Simulation summary

Hf2S3Se (Pm, monoclinic) by PET-OMAD-S+D3(BJ) (machine-learned potential) -> unit cell volume 250.1 Å³, number of formula units Z 2
Pd4Ag3 (C2/m, monoclinic) by PET-OMAD-S (machine-learned potential) -> unit cell volume (Z = 2) 215.2 Å³, volume per atom 15.37 Å³
CaTaGe (P4/nmm, tetragonal) by DFT-PBEsol -> unit cell volume (Z = 2) 128.3 Å³
CsKTi2O12I2 (C2) by SevenNet-l3i5 (machine-learned potential) -> unit cell volume (36 atoms) 618.4 Å³, volume per atom 17.18 Å³